Crystal, Symmetry, Method, Remark, Result
Ge1 Li2 Na4 S2 Sb1, "P1, No. 1", vdW-DF3-opt2, -, unit cell volume 462.2 Å³; number of atoms in the cell 20; volume per atom 23.11 Å³
Ag1 In1 O1, "Cmme, No. 67", DFT-PBEsol, doubtful, unit cell volume 214.2 Å³; number of atoms in the cell 12
Se8 Ti1 Zr3, "Cmmm, No. 65", BEEF-vdW, -, conventional cell volume 633.0 Å³; number of formula units Z 2
N1 Ti2 Tl1, "R3m, No. 160", DFT-r2SCAN, -, "unit cell volume (hexagonal axes, 12 atoms) 177.1 Å³"
Hf2Al, P-62m, DFT-HSE06, -, cell volume V (Z = 2) 123.0 Å³
Ca3 Mg1 Se3 Te1, "P4/mmm, No. 123", r2SCAN+rVV10, -, unit cell volume 207.4 Å³; number of atoms in the cell 8; volume per atom 25.93 Å³
Cd16ZnBe7O24, Pm, r2SCANh, -, conventional cell volume (48 atoms) 589.0 Å³; volume per atom 12.27 Å³
zinc-blende magnesium sulfide, -, r2SCAN+rVV10, -, unit cell volume (8 atoms) 180.0 Å³; volume per atom 22.50 Å³
CrVO4-type indium phosphate, -, DFT-r2SCAN, -, unit cell volume (24 atoms) 291.8 Å³
MoSeTe, P-6m2, optB88-vdW, -, unit cell volume 143.3 Å³; number of atoms in the cell 6
Ba1 Si4 Sr1, "P-3m1, No. 164", DFT-PBE, -, unit cell volume 147.1 Å³; number of formula units Z 1
stannite Cu2CdSiTe4, -, r2SCANh, -, volume of the conventional unit cell (Z = 2) 446.9 Å³
Mo1 S4 Sn1, "Pm, No. 6", r2SCAN+D3(BJ), -, unit-cell volume 123.2 Å³; number of formula units Z 1
S3 Se4 Te1 W4, "Cm, No. 8", PET-OMAD-S+D3(BJ) (machine-learned potential), -, unit cell volume 446.9 Å³; number of formula units Z 2; volume per atom 18.62 Å³
O8 Pb4 Ra1 W1, "I-4, No. 82", DFT-r2SCAN, -, volume of the conventional unit cell 580.7 Å³; number of formula units Z 2
As1 In1 O3, "R3m, No. 160", DFT-PBEsol, -, cell volume V (hexagonal axes) 234.1 Å³; number of atoms in the cell 15
PbSn3Se4, Pm, r2SCAN+rVV10, -, conventional cell volume 220.4 Å³; number of formula units Z 1; volume per atom 27.55 Å³
As2 Mg2 Sr1, "P-3m1, No. 164", DFT-PBE, -, unit cell volume (5 atoms) 128.6 Å³
Hg1 S1 Te3 Zn3, "R3m, No. 160", DFT (LDA), -, unit cell volume (hexagonal axes) 639.4 Å³; number of formula units Z 3
As2 Ca1 O2 Sc2 Sr1, "Pm, No. 6", DFT-r2SCAN, -, unit cell volume 173.7 Å³; number of formula units Z 1; volume per atom 21.71 Å³
Li2 Zn1, "R3m, No. 160", DFT-PBE, doubtful, "volume of the conventional unit cell (hexagonal axes, Z = 3) 148.6 Å³"
Ag1 Li1 S1, "F-43m, No. 216", DFT-PBE, -, unit cell volume 217.7 Å³; number of atoms in the cell 12
Br6 Cs2 In1 Sc1, "Fm-3m, No. 225", r2SCAN+rVV10, -, unit cell volume (Z = 4) 1488 Å³
Mg1 Se3 Zn2, "Cm, No. 8", optB88-vdW, -, unit cell volume 587.6 Å³; number of formula units Z 4
zinc-blende ZnS, "F-43m, No. 216", PBE+D3(BJ), -, unit-cell volume 158.6 Å³; number of atoms in the cell 8
Ba2CuZrN3, P4/nmm, DFT-r2SCAN, -, unit cell volume (14 atoms) 268.5 Å³; volume per atom 19.18 Å³
Fe2 O7 Sr3, "I4/mmm, No. 139", r2SCAN+U, -, unit cell volume (Z = 2) 298.6 Å³
Au1 Cu1 Sb1, "F-43m, No. 216", rSCAN, -, cell volume V (12 atoms) 247.0 Å³; volume per atom 20.59 Å³
Hf1 O6 Sr2 Zr1, "Fm-3m, No. 225", MACE-MPA-0 (machine-learned potential), -, volume of the unit cell (40 atoms) 579.4 Å³
Si1 Sn1 V6, "Pm-3, No. 200", DFT-PBEsol, -, cell volume V 109.6 Å³; number of atoms in the cell 8
Mo1 S8 W3, "P-6m2, No. 187", r2SCAN+rVV10, -, unit-cell volume (12 atoms) 217.3 Å³
Ca1 Cd2 Se4 Zn1, "R3m, No. 160", DFT-PBEsol, -, "unit cell volume (hexagonal axes, 24 atoms) 672.3 Å³; volume per atom 28.01 Å³"